Formula  Symmetry  Case  Functional  Remark  Result
AlN(000-1) with a PdCu3 overlayer  -  -  r2SCAN with HSE06 band edges  this method failed its lab check  electron barrier 3.56 eV; hole barrier 2.04 eV
triclinic C4H12CaO10  P-1, triclinic  -  r2SCAN+rVV10  -  elastic constant (C24) 3.1 GPa; elastic constant (C25) 1.5 GPa; elastic constant (C26) 1.2 GPa; elastic constant (C34) -1.4 GPa; elastic constant (C35) 14.5 GPa; elastic constant (C36) -0.9 GPa
Ca3Cu2Si3  Cmcm  -  r2SCAN  -  elastic constant (C11) 105 GPa; elastic constant (C12) 51.0 GPa; elastic constant (C13) 51.2 GPa; elastic constant (C22) 97.3 GPa; elastic constant (C23) 19.2 GPa; elastic constant (C33) 104 GPa
tetragonal CuGa2LiTe4(100) surface  I-4, tetragonal  -  the study of adsorption in HSE06 (starting from r2SCAN's structures)  -  adsorption energy of CO by HSE06 -0.44 eV
monoclinic Al3Au5  Cm, monoclinic  -  r2SCAN  -  plasma frequency 4.49 eV; rms Fermi velocity 8.10 ×10⁵ m/s; resistivity times mean free path 20.8 ×10⁻¹⁶ Ω m²; lowest plasma frequency 3.39 eV; highest plasma frequency 5.14 eV; resistivity times mean free path along best axis 16.1 ×10⁻¹⁶ Ω m²
triclinic Al2O12Si4  P-1, triclinic  -  r2SCAN+rVV10  -  mean Bader basin volume (Al) 3.1 Å³; mean Bader basin volume (Si) 2.7 Å³; mean Bader basin volume (O) 16.1 Å³
cubic Co7Mn  Fm-3m, cubic  -  r2SCAN  -  shear modulus 68 GPa
tetragonal AlSb2Tl  I-42d, tetragonal  -  HSE06+D3  -  net moment 0.00 μB/atom
rhombohedral F6FrPt  R-3m, rhombohedral  +2% biaxial strain parallel to (0001)  HSE06  doubtful: the cell isn't fully relaxed  calculated band gap 0.00 eV
TiTe on ZnO(10-10)  -  -  r2SCAN  -  interface energy -3.40 J/m²
monoclinic PSbSnZn(110) surface  Cc, monoclinic  Zn termination above P and, on the other side, Sb termination above Zn  r2SCAN+rVV10  -  mean surface energy 0.76 J/m²; mean tensile surface stress averaged over directions 1.2 N/m
hexagonal Ga3RhSc2(10-10) surface  P6_3/mmc, hexagonal  13.6 Å thick film  HSE12s  doubtful: it includes the strain energy of another functional's geometry  surface energy 1.37 J/m2